{"formula": "TaZr14Hf", "sg": "Amm2, No. 38", "xc": "r2SCAN meta-GGA", "volume of the unit cell (32 atoms) [Å³]": 735.4}
{"formula": "Ni12Fe3Mn", "sg": "P4/mmm, No. 123", "xc": "HSE06 hybrid DFT", "volume of the unit cell (Z = 1) [Å³]": 180.7, "volume per atom [Å³]": 11.29}